{"formula": "TaSb3O8", "sg": "Pc", "xc": "r2SCAN", "strongest infrared line [cm-1]": 310, "strongest infrared line's intensity [km/mol]": 1487, "total infrared intensity [km/mol]": 15545, "highest polar longitudinal frequency [cm-1]": 883}
{"formula": "hexagonal TlNiF3", "sg": "P63/mmc", "xc": "r2SCAN+U and HSE06", "strongest infrared line [cm-1]": 406, "strongest infrared line's intensity [km/mol]": 322, "total infrared intensity [km/mol]": 1209, "highest polar longitudinal frequency [cm-1]": 479}
{"formula": "Y2(CO3)3", "sg": "I213", "xc": "r2SCAN", "strongest infrared line [cm-1]": 1485, "strongest infrared line's intensity [km/mol]": 4045, "total infrared intensity [km/mol]": 10712, "highest polar longitudinal frequency [cm-1]": 1592}
{"formula": "Zr2FePdBi2", "sg": "I-42d", "xc": "r2SCAN", "strongest infrared line [cm-1]": 231, "strongest infrared line's intensity [km/mol]": 1532, "total infrared intensity [km/mol]": 3438, "highest polar longitudinal frequency [cm-1]": 267}
{"formula": "TlSmTe2", "sg": "R-3m", "xc": "r2SCAN+rVV10 and r2SCAN", "strongest infrared line [cm-1]": 105, "strongest infrared line's intensity [km/mol]": 553, "total infrared intensity [km/mol]": 801, "highest polar longitudinal frequency [cm-1]": 161}
{"formula": "K2SmP2S7", "sg": "C2", "xc": "r2SCAN+rVV10 and r2SCAN", "strongest infrared line [cm-1]": 581, "strongest infrared line's intensity [km/mol]": 638, "total infrared intensity [km/mol]": 3311, "highest polar longitudinal frequency [cm-1]": 648}
{"formula": "BeGeAsP", "sg": "I212121", "xc": "r2SCAN", "strongest infrared line [cm-1]": 569, "strongest infrared line's intensity [km/mol]": 208, "total infrared intensity [km/mol]": 788, "highest polar longitudinal frequency [cm-1]": 581}
{"formula": "CrPSe3S", "sg": "C2/m", "xc": "r2SCAN+rVV10 and PBEsol+U", "strongest infrared line [cm-1]": 405, "strongest infrared line's intensity [km/mol]": 496, "total infrared intensity [km/mol]": 1434, "highest polar longitudinal frequency [cm-1]": 504}
{"formula": "Mg14ZnCoO16", "sg": "Pmmm", "xc": "r2SCAN+U and HSE06", "strongest infrared line [cm-1]": 389, "strongest infrared line's intensity [km/mol]": 5638, "total infrared intensity [km/mol]": 19211, "highest polar longitudinal frequency [cm-1]": 708}
{"formula": "Ba2CuO2F", "sg": "R-3m", "xc": "r2SCAN", "strongest infrared line [cm-1]": 309, "strongest infrared line's intensity [km/mol]": 847, "total infrared intensity [km/mol]": 2060, "highest polar longitudinal frequency [cm-1]": 683}
{"formula": "SrSc2O4", "sg": "Fd-3m", "xc": "r2SCAN", "strongest infrared line [cm-1]": 240, "strongest infrared line's intensity [km/mol]": 4805, "total infrared intensity [km/mol]": 6515, "highest polar longitudinal frequency [cm-1]": 646}
{"formula": "rock-salt PbSe", "xc": "r2SCAN+rVV10 and r2SCAN", "strongest infrared line [cm-1]": 44, "strongest infrared line's intensity [km/mol]": 1206, "total infrared intensity [km/mol]": 1206, "highest polar longitudinal frequency [cm-1]": 148, "observed": "zone-centre LO phonon = 133 cm⁻¹ (NaCl type, 300 K)"}